HSEsol gives monoclinic TaTi2Se6 in C2/m (-1.2% isotropic strain within the (001) plane) a density of states within about 0.2 eV of the Fermi energy of 0.295 states/eV per atom.
GGA-PBEsol predicts that tetragonal Ti2PtSi2 in P4/mbm has a density of states within about 0.2 eV of the Fermi energy of 0.617 states/eV per atom, a Hill shear modulus of 105.3 GPa, a Hill-averaged Young's modulus of 265.0 GPa, an elastic constant C11 of 343.3 GPa, an elastic constant C12 of 131.9 GPa and an elastic constant C13 of 125.6 GPa.